First-principles data

Crystal; Space group; Theory; Result
Al5Au2Ca; Immm; r²SCAN; N(E_F) with SOC 0.29 per eV per atom
Cr4Ga17Pt; F-43m; r²SCAN; N(E_F) with SOC 0.36 per eV per atom
Ni5Pt6Zn; Cmmm; r²SCAN; "N(E_F) with SOC 0.82 per eV per atom; cohesive energy including spin-orbit coupling 4.79 eV/atom"
Co9Ta2V; P4/mmm; r²SCAN; "N(E_F) with SOC 0.56 per eV per atom; cohesive energy including spin-orbit coupling 5.18 eV/atom"
Cr3V2W; Cmmm; r²SCAN; "N(E_F) with SOC 0.74 per eV per atom; cohesive energy including spin-orbit coupling 4.50 eV/atom"
Ba4LaO12Ta3; Im-3m; r²SCAN; N(E_F) with SOC 0.27 per eV per atom
Cu2Pd2Pt; Cmmm; r²SCAN; N(E_F) with SOC 0.78 per eV per atom
IrLiO6Tl2; C2/m; r²SCAN; N(E_F) with SOC 0.14 per eV per atom
Al4Au2GeLa; P4/nmm; r²SCAN; N(E_F) with SOC 0.18 per eV per atom
Br9Fr3Sn2; P-3m1; r2SCAN+rVV10; N(E_F) with SOC 0.02 per eV per atom
Au2MgPd6; P42/mnm; r²SCAN; N(E_F) with SOC 0.77 per eV per atom
Cr8InTa3; P3m1; r²SCAN; N(E_F) with SOC 0.56 per eV per atom
Sc2HfPt3Ge3; Amm2; r²SCAN; N(E_F) with SOC 0.58 per eV per atom
Hf6Sb2V; P-62m; r²SCAN; N(E_F) with SOC 0.63 per eV per atom
Np2Rh3Ir3; Pmmm; r²SCAN; N(E_F) with SOC 1.40 per eV per atom
Co2Pt3V; Cmmm; r²SCAN; "N(E_F) with SOC 0.66 per eV per atom; cohesive energy including spin-orbit coupling 5.20 eV/atom"
Ca2IrRh3Sb4; P-4m2; r²SCAN; N(E_F) with SOC 0.55 per eV per atom
Ag2O4Te; Fddd; r²SCAN; N(E_F) with SOC 0.06 per eV per atom
Rh2Sc3Sn; P4/mmm; r²SCAN; N(E_F) with SOC 0.38 per eV per atom
Bi2La6SbSe3; C2/m; r2SCAN+rVV10; N(E_F) with SOC 0.47 per eV per atom
NiO4Pt; I41md; r2SCAN+U; N(E_F) with SOC 0.41 per eV per atom
Al9Ir3Zr2; Cmcm; r²SCAN; "N(E_F) with SOC 0.11 per eV per atom; cohesive energy including spin-orbit coupling 5.36 eV/atom"
BiScSr; I4/mmm; r2SCAN+rVV10; N(E_F) with SOC 0.66 per eV per atom
Hf2Sc6Y; P-6m2; r²SCAN; "N(E_F) with SOC 0.74 per eV per atom; cohesive energy including spin-orbit coupling 4.40 eV/atom"